DFT results

A random alloy of In1.792Al0.208O3 in R-3c was studied in DFT (r2SCAN), where its energy of formation equals -1.95 eV per atom. langasite-type La3Ga5ZrO14 was studied in DFT (r2SCAN), where its energy of formation equals -2.88 eV per atom.